tetragonal Ca3O2 [P4/nmm]
functional: r2SCAN meta-GGA
mass density: 2.73 g/cm³
E_hull (compound itself excluded from the hull): 45 meV/atom
atomization energy per atom: 4.92 eV atom⁻¹
total density of states (TDOS) at E_F: 0.04 per eV per atom

LT-LiCoO2
functional: r2SCAN+U
mass density: 5.13 g/cm³
experimental value: LiCoO2 (layered rhombohedral, R-3m): density 5.05 g/cm³

amorphous In32.3Ge4Mg3.6O60.1
functional: r2SCAN+rVV10
remark: a learned potential made the glass
ρ: 6.439 g/cm³
elastic modulus (E): 107.658 GPa
average cation coordination number: 5.451
average bond length d_avg: 2.123 angstrom
energy of formation from the elements: -1.869 eV atom⁻¹

orthorhombic Nb5CuB3 [Pmc2_1]
functional: r2SCAN meta-GGA
mass density: 7.99 g/cm³
E_hull (compound itself excluded from the hull): 34 meV/atom
atomization energy per atom: 6.63 eV atom⁻¹
total density of states (TDOS) at E_F: 0.31 per eV per atom